First-principles data

When Ga$_4$O$_3$ (No. 11) is calculated with PBE+D3(BJ), the unit cell volume is 186.1 Å³ and the number of atoms in the cell is 14.

We ran r²SCAN on Sc8P4S3 (C2/m) and found that its unit cell volume (Z = 2) is 575.1 Å³.

When Bi31RhO32Se16 (P4mm) is calculated with r²SCAN, the unit cell volume is 1486 Å³, the number of formula units Z is 1 and the volume per atom is 18.57 Å³.

We ran r²SCAN on AgCs$_2$Sb (No. 63) and found that its unit cell volume is 680.3 Å³ and its number of formula units Z is 4.

We ran r²SCAN on PtIr$_2$Mg$_3$YLa$_2$ (No. 38) and found that its unit cell volume (18 atoms) is 396.4 Å³.

We ran r²SCAN on Zr$_6$MnLi$_2$Cl$_{15}$ (No. 139) and found that its unit cell volume (48 atoms) is 1122 Å³.

When CrPdO$_2$ delafossite is calculated with r2SCAN+U, the unit cell volume (hexagonal axes) is 134.9 Å³, the number of formula units Z is 3 and the volume per atom is 11.24 Å³.

We ran r2SCAN+rVV10 on Sn$_4$PdLi (No. 140) and found that its unit cell volume is 518.4 Å³ and its number of formula units Z is 4.

When AlZnScO$_4$ (No. 160) is calculated with PET-OMAD-S (machine-learned potential), the unit cell volume (hexagonal axes) is 226.1 Å³ and the number of formula units Z is 3.

We ran PBE0 on scandium orthoaluminate perovskite and found that its unit cell volume is 185.0 Å³ and its number of formula units Z is 4.

When In$_2$AlGa$_3$N$_6$ (No. 157) is calculated with PET-MAD-S 1.6 (machine-learned potential), the unit cell volume (12 atoms) is 149.9 Å³.

When LiPS (P21/m) is calculated with r2SCAN+rVV10, the unit cell volume is 111.1 Å³ and the number of atoms in the cell is 6.